Simulation summary

At the r2SCAN meta-GGA level, the (001) surface of Sr2Pt2In (C2/c) (ending in half a plane of In over Sr) shows a mean surface energy γ of 0.89 J/m² and an average isotropic surface stress (positive = tensile) of 1.2 N/m.
According to r2SCAN meta-GGA, Fe4GaB4 (P-4m2) (elements: metals) has a formation energy of the most stable exchange antisite pair of 1.48 eV.
According to HSE06+D3, C$_2$MgN$_2$Se$_2$ (P2$_1$/c) (P = 1.5 GPa) has a cell parameter a of 5.447 Å, a b-axis length of 3.783 Å, a unit cell dimension c of 12.39 Å, a calculated density of 3.049 g/cm3, an average nearest-neighbor distance of 1.470 Å and a minimum distance from C to its nearest neighbors of 1.163 Å.
According to r2SCAN meta-GGA, Tm$_2$Au intermetallic (Pnma) has a single-crystal elastic constant C11 of 97.1 GPa, a single-crystal elastic constant C12 of 50.3 GPa, a single-crystal elastic constant C13 of 60.7 GPa, a single-crystal elastic constant C22 of 123 GPa, a single-crystal elastic constant C23 of 57.8 GPa and a single-crystal elastic constant C33 of 128 GPa.
According to r²SCAN+U, nickel rhodium fluoride (NiRhF$_6$) (R$\bar{3}$) has a number of 3d electrons per nickel atom in filled states of 8.1, a nickel 3d band centre (filled states only, valence band top at zero) of -2.49 eV, a number of 4d electrons per rhodium atom in filled states of 6.6, a rhodium 4d band centre (filled states only, valence band top at zero) of -3.14 eV, a number of 2p electrons per fluorine atom in filled states of 5.6 and a fluorine 2p band centre (filled states only, valence band top at zero) of -3.87 eV.
According to r2SCAN meta-GGA, BeS (P63mc) has a shear modulus μ of 70.0 GPa, a Young's modulus of elasticity of 169 GPa, a Poisson coefficient of 0.21, a calculated density of 2.36 g/cm3, a bulk modulus of elasticity of 97.4 GPa and a universal anisotropy factor A$_U$ of 0.08. As measured, BeS (F-43m) has a bulk modulus of 105 GPa. As measured, BeS (ZnS type, F-43m) has a density of 2.36 g/cm³.
According to r2SCAN meta-GGA, Mn$_2$Co$_2$Ir$_2$AlSi (P$\bar{4}$m2) has a reflectivity at 450 nm of 49 %, a reflectivity at 550 nm of 45 %, a reflectivity at 633 nm of 44 % and a reflectivity at 650 nm of 44 %.
At the r²SCAN+rVV10 level, KPaCl6 (C2/m) shows a chlorine 3p band centre (filled states only, valence band top at zero) of -1.33 eV.
According to r²SCAN+rVV10, amorphous Si–Al–O–N (36.1 at.% Si, 4.5 at.% Al, 20.8 at.% O and 38.7 at.% N) (remark: a learned potential made the glass) has a mass density (ρ) of 2.93 g/cm3.
According to r2SCAN meta-GGA, Ba$_4$As$_2$Te(301) (I$\bar{4}$2d) has a specific surface energy of 0.58 J/m².
At the r²SCAN+rVV10 level, CsOH·3H$_2$O (P2$_1$/c) shows a formation energy per atom of -1.22 eV atom⁻¹.
At the r2SCAN meta-GGA level, Nb$_2$Mn$_3$Co intermetallic (P6$_3$/mmc) shows a number of 4d electrons per niobium atom in filled states of 4.4, a normalized first moment of the occupied Nb 4d projected density of states about E$_F$ of -2.25 eV, a number of 3d electrons per manganese atom in filled states of 5.7, a normalized first moment of the occupied Mn 3d projected density of states about E$_F$ of -2.55 eV, a number of 3d electrons per cobalt atom in filled states of 7.8 and a normalized first moment of the occupied Co 3d projected density of states about E$_F$ of -2.46 eV.
According to DD-r²SCANH, hexagonal La$_2$O$_3$ (P$\bar{3}$m1) ([1$\bar{1}$00], [0001] shear strain component = +1.5%) has a computed lowest direct bandgap of 6.175 eV. In the lab, La2O3 (C-form, Ia-3) shows an optical gap of 5.6 eV (film, onset of strong absorption, UV absorption edge).
According to r2SCAN meta-GGA, Gd2W3O12 (C2/c) has a number of 2p electrons per oxygen atom in filled states of 4.8 and an oxygen 2p band centre (filled states only, valence band top at zero) of -2.10 eV.
At the r2SCAN meta-GGA level, InPaGe$_2$O$_8$ (I$\bar{4}$m2) shows a hull distance of 47 meV per atom, a cohesion energy of 5.65 eV atom⁻¹, a calculated density of 6.73 g/cm3 and an energy of formation including the spin-orbit interaction of -2.382 eV atom⁻¹.
According to mBEEF, Na$_2$ZnSiS$_4$ (I$\bar{4}$) has a formation energy per atom of -1.11 eV atom⁻¹.
According to r²SCAN+rVV10, C$_6$H$_9$NO$_6$ (Cc) has a nearest-neighbour H–N distance of 1.04 Å, a nearest-neighbour H–O distance of 1.04 Å, a nearest-neighbour C–H distance of 1.09 Å and a nearest-neighbour C–O distance of 1.22 Å.
According to r²SCAN+D3(BJ), NbS$_2$F$_2$ (P$\bar{1}$) (P = 2 GPa) has a maximum first-shell Nb–neighbour separation r$_{max}$ of 2.135 Å and a relative volume variation of -5.067 %.
At the r2SCAN meta-GGA level, Zr$_4$Cr$_4$MnFe$_3$ intermetallic (Amm2) shows a mean Bader atomic volume of zirconium of 15.3 Å^3, a mean Bader atomic volume of chromium of 15.7 Å^3, a mean Bader atomic volume of manganese of 15.5 Å^3 and a mean Bader atomic volume of iron of 16.7 Å^3.
At the r²SCAN+rVV10 level, Cu2HgSiTe3Se (Cm) shows a density of states at the Fermi level with spin-orbit coupling of 0.002 per eV per atom.
According to r2SCAN meta-GGA, the (010) surface of In2Ga3AsSb4 (Imm2) (6.6 Å film) has a specific surface energy of 0.56 J/m².
At the r²SCAN with spin–orbit coupling level, Ag3AsO4 (P-43n) (remark: The undoped crystal's own electrons and holes change the coefficient by 10 μV/K or more up to 10²⁰ per cm³ at 300 K, up to 10²⁰ at 600 K and up to 10²¹ at 900 K, and the second set's often at heavier doping and lower temperature too. Those values, of which some even have their sign reversed, hang on the gap, and on giving electrons and holes the same relaxation time. r2SCAN usually makes a gap too narrow. HSE06 gives these bands a gap of 1.23 eV) shows a σ/τ (undoped, 300 K) of 0.59 ×10¹⁸ per Ω m s, a σ/τ (undoped, 600 K) of 2.8 ×10¹⁸ per Ω m s and a σ/τ (undoped, 900 K) of 6.0 ×10¹⁸ per Ω m s.
According to PBEsol+DMFT, La$_3$RuSn intermetallic (Pm$\bar{3}$m) (P = 2 GPa) has a largest long-lived d-shell local moment in the paramagnetic state of 0.040 μ_B, a maximum short-time (τ = 0) d-shell moment of 1.428 μ_B and a quasiparticle mass enhancement factor m*/m$_b$ of 1.012.
At the LAK level, Ta$_4$GaC$_2$P (P$\bar{6}$m2) shows a formation energy per atom of -0.65 eV atom⁻¹.
At the r2SCAN meta-GGA level, zirconium iridium nitride (Zr$_3$IrN) (Cmcm) shows a density of states at the Fermi level with spin-orbit coupling of 0.47 per eV per atom and a cohesive energy per atom with spin-orbit coupling (SOC) of 6.86 eV atom⁻¹.
According to r2SCAN meta-GGA, Y4GeTeS2 (P2/m) has a mean net atomic charge of Y from Bader analysis of 1.73 e, a mean net atomic charge of Ge from Bader analysis of -2.13 e, a mean net atomic charge of Te from Bader analysis of -1.46 e and a mean net atomic charge of S from Bader analysis of -1.66 e.
According to r2SCAN meta-GGA, titanium cadmium carbide (Ti$_4$CdC$_3$) (P6$_3$/mmc) has a shear modulus μ of 107 GPa and a Young's modulus of elasticity of 263 GPa.
According to r²SCAN with spin–orbit coupling, Hf5Mn4Co (P4/mmm) has an orbital moment of Co for c-axis magnetisation of 0.055 μ_B and a m$_{orb}$(Co) for M ∥ a of 0.046 μ_B.
According to r²SCAN+rVV10 shifted to the HSE06 gap, Cd4Te3Se (Pmm2) has a computed absorption threshold measured from the band-gap energy of 0.09 eV, a direct absorption edge (α = 10 μm⁻¹) of 2.85 eV, a direct absorption coefficient at 589 nm of 5.3 per μm and a maximum theoretical PV efficiency for a 0.5-micrometer-thick absorber (direct absorption only) of 29.9 %.
According to DFT-LDA, NiAuIn$_4$ intermetallic (P4/mmm) has a min. optical phonon freq. at Γ (imag. as negative) of 80.75 cm-1.
At the r²SCAN+rVV10 level, Ga4GeSb2Te (I-42m) (at 600 K) shows a phonon frequency at 50% of cumulative κ$_{lat}$ (grain size 100 nm) of 57 cm-1 and a phonon frequency at 90% of cumulative κ$_{lat}$ (grain size 100 nm) of 100 cm-1.
According to r2SCAN meta-GGA, calcium titanium oxide (Ca$_2$TiO$_4$) (Pnma) (for T = 600 K) has a frequency below which phonons contribute 50% of κ$_L$ of 73 cm-1 and a frequency below which phonons contribute 90% of κ$_L$ of 184 cm-1.